{"compound": "Cd2AsCl", "space_group": "P3m1", "method": "DFT-PBEsol", "cell volume V [Å³]": 115.4, "number of formula units Z": 1}
{"compound": "PbAgY", "space_group": "P63/mmc", "method": "rev-vdW-DF2", "cell volume V (Z = 2) [Å³]": 146.2}
{"compound": "NiMn3O5", "space_group": "Cmcm", "method": "r²SCAN+U", "cell volume V (36 atoms) [Å³]": 364.3}
{"compound": "Ti4EuBa3O10", "space_group": "I4/mmm", "method": "DFT-HSE06", "cell volume V [Å³]": 503.9, "number of atoms in the cell": 36}
{"compound": "InZnF3", "space_group": "Pm-3m", "method": "DFT-PBEsol", "cell volume V [Å³]": 69.20, "number of atoms in the cell": 5, "volume per atom [Å³]": 13.84}
{"compound": "C11H9Cl2NO5", "space_group": "P-1", "method": "r²SCAN+rVV10", "cell volume V (Z = 2) [Å³]": 567.3}
{"compound": "KYb3N", "space_group": "P63/mmc", "method": "DFT-r2SCAN", "cell volume V (10 atoms) [Å³]": 344.4}
{"compound": "CuNbMg14", "space_group": "P-6m2", "method": "DFT-r2SCAN", "cell volume V [Å³]": 335.2, "number of atoms in the cell": 16}
{"compound": "Co5MgSr12Si12O42", "space_group": "P1", "method": "r²SCAN+U", "cell volume V (72 atoms) [Å³]": 999.4, "volume per atom [Å³]": 13.88}
{"compound": "Gd3GaO6", "space_group": "Cm", "method": "DFT-r2SCAN", "cell volume V (Z = 2) [Å³]": 300.4}
{"compound": "Mo5Ta3", "space_group": "R32", "method": "EAM (force field)", "cell volume V (hexagonal axes) [Å³]": 411.3, "number of formula units Z": 3}
{"compound": "Ba2TiSnSe6", "space_group": "Fm-3m", "method": "DFT-r2SCAN", "cell volume V (40 atoms) [Å³]": 1118}